Calculated properties

According to PBEsol+D3, cubic ordered Cs0.25K0.75NaSe (P-43m, #215) has a conventional cell volume (12 atoms) of 394.4 Å³.
At the r2SCAN+U level, KPuSnF6 (P3) shows a unit cell volume of 138.9 Å³ and a number of atoms in the cell of 9.
At the r2SCAN level, monoclinic RbBiO2 (rubidium bismuth oxide) (C2/c, #15) shows a unit cell volume (Z = 4) of 342.7 Å³.
According to r2SCAN, Zr2InN (R3m) has a cell volume (hexagonal axes, Z = 3) of 209.9 Å³.